Calculated properties

Crystal  Symmetry  Theory  Transverse speed of sound in a polycrystal [km/s]  Elastic Debye temperature [K]
InAl2P3  Imm2, no. 44  PBEsol  3.515  416.6